Calculated properties

Task: estimate the r2SCAN+rVV10 result for cubic NpSe3 in Pm-3n.
Answer: conventional cell volume 165.8 Å³, number of atoms in the cell 8 and volume per atom 20.73 Å³

Q: What does DFT (LDA) give for tetragonal YIrAl4Si2 in P4/mmm?
A: The unit-cell volume is 136.9 Å³ and the number of atoms in the cell is 8.